Calculated properties

Q: What does PBEsol give for Cu₄Ge₂SeS₅ [P1]?
A: The volume of the conventional unit cell (12 atoms) is 221.2 Å³ and the volume per atom is 18.43 Å³.

Task: estimate the MACE-MPA-0 (machine-learned potential) result for FePd₂Al₃ [P-3m1] (remark: not the ground state).
Answer: conventional cell volume (Z = 1) 80.67 Å³ and volume per atom 13.45 Å³